| formula | symmetry | functional | remark | result |
|---|---|---|---|---|
| RhPt3In | #63 | r2SCAN meta-GGA | - | plasma frequency ωp 3.40 eV; square root of the mean-square Fermi velocity 3.11 ×10⁵ m/s; ρ·λ 15.3 ×10⁻¹⁶ Ω m²; minimum plasma frequency 1.84 eV; largest intraband plasma frequency 4.09 eV; resistivity–mean free path product along the best axis 10.8 ×10⁻¹⁶ Ω m² |
| rhombohedral nickel(II) sulfide (02-21) deposited on orthorhombic barium zinc fluoride (010) | - | r2SCAN+rVV10 with HSE06 band edges | this method failed a lab check: a barrier's change between two metals on one substrate | φBn 2.98 eV; φBp 4.19 eV |